Within r2SCAN meta-GGA, 4H hexagonal Ag (under uniaxial strain of +1.2% in the [11$\bar{2}$0] direction) (remark: without LO-TO splitting) is found to have a highest optical phonon frequency at Γ of 168 cm⁻¹.
cubic NiSi$_2$ (nickel silicide) in Fm$\bar{3}$m, No. 225 was studied in r2SCAN meta-GGA (remark: without LO-TO splitting), where its highest optical phonon frequency at Γ equals 338 cm⁻¹.
Within DFT (PBEsol), VPO5 in P42/mbc (-1% uniaxial strain along [001]) (remark: without LO-TO splitting) is found to have a highest optical phonon frequency at Γ of 1188 cm⁻¹.
tetragonal Ti$_2$N$_2$S in I4/mmm, No. 139 (at the lattice parameters of Hf$_2$N$_2$S) was studied in WC (remark: without LO-TO splitting), where its highest optical phonon frequency at Γ equals 508 cm⁻¹.
Within r2SCAN+rVV10, tetragonal Rb$_4$SiTe$_4$ in P4$_2$/nmc, No. 137 (remark: without LO-TO splitting) is found to have a highest optical phonon frequency at Γ of 342 cm⁻¹.
HfZrTiS6 in P3m1 was studied in PET-OMat-S+D3(BJ) (machine-learned potential) (remark: without LO-TO splitting), where its highest optical phonon frequency at Γ equals 361 cm⁻¹.
monoclinic ScAgSi$_2$O$_6$ in C2/c, No. 15 was studied in r2SCAN meta-GGA (remark: without LO-TO splitting), where its highest optical phonon frequency at Γ equals 1029 cm⁻¹.
hcp Ru in P63/mmc (-3% uniaxial strain along [11-20]) was studied in DFT (PBEsol) (remark: without LO-TO splitting), where its highest optical phonon frequency at Γ equals 262 cm⁻¹.
Within MACE-MPA-0 (machine-learned potential), tetragonal LaP$_2$O$_4$I in P4/mmm, No. 123 (remark: without LO-TO splitting) is found to have a highest optical phonon frequency at Γ of 445 cm⁻¹.
Within r2SCAN meta-GGA, Zr2PdSb3 in P-4m2 (+3% biaxial strain in the (001) plane, other dimensions held) (remark: without LO-TO splitting) is found to have a highest optical phonon frequency at Γ of 169 cm⁻¹.
Within DFT (PBEsol), Ga2BP3 in Cmc21 (+1.5% uniaxial strain along [010], other dimensions held) (remark: without LO-TO splitting) is found to have a highest optical phonon frequency at Γ of 686 cm⁻¹.
tetragonal ordered CuBr$_{0.5}$I$_{0.5}$ in P4$_2$cm, No. 101 was studied in rVV10 (remark: without LO-TO splitting), where its highest optical phonon frequency at Γ equals 288 cm⁻¹.